Calculated properties

Task: estimate the r²SCAN+D3 result for As5Te7I in Cm.
Answer: volume of the unit cell (Z = 2) 789.4 Å³

Task: estimate the PBE result for Hf3WO8 in P-4m2.
Answer: volume of the unit cell 129.8 Å³ and number of atoms in the cell 12

Q: What does PBE give for LuInO3 in P63/mmc?
A: The volume of the unit cell (Z = 2) is 138.7 Å³.

Q: What does PBEsol give for rhombohedral Nb-Ni compound Nb₆Ni₇ in R3̄m, No. 166?
A: The volume of the unit cell (hexagonal axes) is 524.3 Å³ and the number of atoms in the cell is 39.